Simulation summary

r2SCAN+rVV10 gives Mg2Zn3S4Se [Imm2] an electron effective mass of 0.21 electron masses.
r2SCAN gives InSn [P-6m2] (SL with (m, n) = (1, 1)) a density of 7.261 g/cm³, a mean distance from In to its 12 nearest neighbours of 3.356 Å and a mean distance from Sn to its 12 nearest neighbours of 3.356 Å.
the study of adsorption in HSE06 (starting from r2SCAN's structures) gives the orthorhombic lanthanum tantalate (010) surface an adsorption energy of OH by HSE06 of 2.28 eV.
HSE06+SOC predicts that free holes in OPYZn [R-3m] has a highest power factor over relaxation time (300 K) of 10 ×10¹⁰ W/(m K² s), a highest power factor over relaxation time (600 K) of 22 ×10¹⁰ W/(m K² s) and a highest power factor over relaxation time (900 K) of 33 ×10¹⁰ W/(m K² s).
r2SCAN+rVV10 predicts that Br8Hg2KNp [P-1] has a formation energy of -1.19 eV per atom.
r2SCAN predicts that MgSn3Sr2Zn4 [P-4m2] has a states at Fermi level with spin-orbit coupling of 0.29 per eV per atom.
r2SCAN gives ordered LaIn0.5Al0.5 [Imm2] a plasma frequency of 3.58 eV, a rms Fermi velocity of 5.85 ×10⁵ m/s, a resistivity times mean free path of 23.2 ×10⁻¹⁶ Ω m², a lowest plasma frequency of 3.36 eV, a highest plasma frequency of 3.86 eV and a resistivity times mean free path along best axis of 22.4 ×10⁻¹⁶ Ω m².
r2SCAN predicts that In5Mg2 [I4/mmm] has an interband ε2 (0.5 eV) of 62, an interband ε2 (0.75 eV) of 59, an interband ε2 (1 eV) of 60, an interband ε2 (1.25 eV) of 44, an interband ε2 (1.5 eV) of 61 and an interband ε2 (2 eV) of 40.
r2SCAN gives LiPaIr [P4/nmm] a unscreened plasma energy of free electrons of 4.01 eV, a least unscreened plasma energy over polarisations of 1.12 eV, a lowest plasmon of 15.21 eV, a sunlight absorbed by an opaque piece of 50 %, a daylight through a 10 nm film of 28 % and a width of hyperbolic range of 0.32 eV.
r2SCAN predicts that LiO6RuSc2 [P2_1/c] has an energy above hull of 37 meV/atom, a cohesive energy of 5.93 eV/atom and a density of 4.72 g/cm³.
r2SCAN gives BaCuO7P2 [P-1] an energy above hull of 0.0 meV/atom, a cohesive energy of 5.41 eV/atom and a density of 4.36 g/cm³.
r2SCAN+rVV10 predicts that non-crystalline LaZrAlHfOxNy (La:Zr:Al:Hf = 49:25:15:11, O:N = 94:6) (remark: a learned potential made the glass) has a density of 6.004 g/cm³, a Young's modulus of 94.768 GPa, a mean coordination of the cations of 6.061, a mean bond length of 2.280 Å and a formation energy of -3.519 eV/atom.